Simulation summary

When Ta$_{4}$GaAlB$_{2}$ in P-6m2 is calculated with DFT-r2SCAN, the ε$_{2}$ at 0.5 eV excluding the intraband (Drude) term is 33, the ε$_{2}$ at 0.75 eV excluding the intraband (Drude) term is 26, the ε$_{2}$ at 1 eV excluding the intraband (Drude) term is 25, the ε$_{2}$ at 1.25 eV excluding the intraband (Drude) term is 24, the ε$_{2}$ at 1.5 eV excluding the intraband (Drude) term is 22 and the ε$_{2}$ at 2 eV excluding the intraband (Drude) term is 16.

When a defect pair of substitutional nitrogen on the oxygen site and substitutional yttrium on the zirconium site in zircon-type ZrSiO$_{4}$ is calculated with DFT-HSE06 (remark: the host may rearrange around N_O–Y_Zr(+1)), the association energy (isolated defects minus complex) for (N$_{O}$-Y$_{Zr}$)[1+] formed from N$_{O}$[2+] + Y$_{Zr}$[1-] is 0.73 eV.